First-principles data

Q: What does G0W0 with the Bethe-Salpeter equation (from r2SCAN) give for tetragonal Hf3SiO8 in I-42m?
A: The energy of the lowest direct exciton by G0W0 and the Bethe-Salpeter equation is 6.22 eV and the theoretical binding energy of the exciton that the optical gap counts is 0.94 eV.